- ordered HgSe0.5Te0.5 [R3m], (11-20) plane strained biaxially by +3%: r2SCAN volume 34 Å^3/atom
- IrZnBa3O6 [C2/c]: r²SCAN shifted to the HSE06 gap calculated blueshift of the absorption onset from the bandgap 0.16 eV, ideal solar cell efficiency for a 0.5 μm thick absorber with direct absorption only 22.4 %
- amorphous Si64Mg26Sc10 oxynitride with 14% N: a learned potential mass per unit volume 2.679 g/cm3, number density of atoms 77.613 atoms/nm³, average coordination number of the cations 4.345
- PdCrPaO6 [P-31c]: r²SCAN shifted to the HSE06 gap calculated blueshift of the absorption onset from the bandgap 0.17 eV, E_onset (direct absorption, α = 10/μm) 2.64 eV, 589 nm absorption coefficient due to k-conserving transitions 0.00 per μm, ideal solar cell efficiency for a 0.5 μm thick absorber with direct absorption only 13.2 %
- Zn3Al2Se6 [C2]: TASK calculated offset of the lowest direct gap above the band gap from the TASK meta-GGA 0.00 eV
- HfAgCsTe3 [P21/m], Hf_Ag defect, at the defect's most favorable μ limit: r²SCAN+rVV10 with HSE06 band edges formation energy at the VBM for charge state +3 0.68 eV, formation energy at the VBM for charge state +2 0.66 eV, formation energy at the VBM for charge state +1 0.83 eV, formation energy at the VBM for charge state 0 1.51 eV, formation energy at the VBM for charge state -1 2.56 eV
- BiMnRb [P4/nmm]: r²SCAN+rVV10 K/μ 1.77, longitudinal wave speed c_L 2.61 km s⁻¹, speed of sound (transverse waves) 1.48 km s⁻¹, mean sound speed 1.65 km s⁻¹, Θ_D 153 K, κ_min 0.30 W/(m·K)
- sillimanite (Al2SiO5) [Pnma]: r2SCAN maximum over directions of the r2SCAN lattice thermal conductivity (LTC) at 300 K 29.77 W/(m·K)
- 1L-WS2/amorphous Zr0.6Al0.4O1.8 interface: r²SCAN with hybrid band edges (remark: a learned potential made the glass; this method failed its lab check) conduction-band offset ΔE_c (barrier for electrons) 1.717 eV, valence-band offset ΔE_v (barrier for holes) 2.273 eV
- In3Ca4Ge [P4/mmm]: r2SCAN dip position in the reflection spectrum 460 nm, reflectivity at the bottom of the spectral dip 49 %
- Tl2(C2H2O4)(C2O4) [P21/c]: r²SCAN+rVV10 elastic constant C11 91.1 GPa, elastic constant C12 19.3 GPa, elastic constant C13 14.7 GPa, elastic constant C22 44.5 GPa, elastic constant C23 15.4 GPa, elastic constant C33 43.2 GPa
- Mn3B4 [Immm], (001) surface plane, Mn termination above B: r2SCAN μ_loc (topmost Mn atoms) 3.17 μB